Computed values

| crystal | space group | system | theory | proportion of lattice thermal conductivity due to interband phonon tunnelling at 300 K (Boltzmann transport, machine-learned interatomic potential) [%] | τ_4ph⁻¹/τ_tot⁻¹ for heat-carrying phonons at T = 300 K (machine-learned potential, Boltzmann equation) [%] | MFP below which phonons contribute 50% of κ_lat at 300 K (ML potential, BTE) [nm] | lattice contribution to the a-axis thermal conductivity at 300 K (MLFF + BTE) [W m-1 K-1] | bb component of the lattice thermal conductivity tensor at 300 K (BTE with MLIP force constants) [W m-1 K-1] | c-axis κ_lat at 300 K from Boltzmann transport with a machine-learned force field [W m-1 K-1] |
|---|---|---|---|---|---|---|---|---|---|
| Cs2ZnSnTe4 | #15 | temperature: 300 | Boltzmann equation in PET-MAD, on a structure that the potential relaxed and DFT didn't | 37.83 | 12.6 | 14.4 | 0.32 | 0.30 | 0.20 |
| Li3YN2 | Ia-3 | temperature: 300 | Boltzmann equation in PET-MAD, on a structure that the potential relaxed and DFT didn't | 20.39 | 4.1 | 30.2 | 3.61 | 3.61 | 3.61 |
| Cs2Pb2O3 | #199 | temperature: 300 | Boltzmann equation in PET-MAD, on a structure that the potential relaxed and DFT didn't | 20.21 | 13.8 | 20.0 | 0.86 | 0.86 | 0.86 |
| PbCu6O8 | Fm-3m | temperature: 300, grain: 50 | Boltzmann equation in PET-OMat, on a structure that the potential relaxed and DFT didn't | 2.63 | 3.9 | 75.1 | 10.82 | 10.82 | 10.82 |
| LiCu2TaSe4 | #111 | temperature: 300 | Boltzmann equation in PET-MAD, on a structure that the potential relaxed and DFT didn't | 1.32 | 20.2 | 68.9 | 6.01 | 6.01 | 2.34 |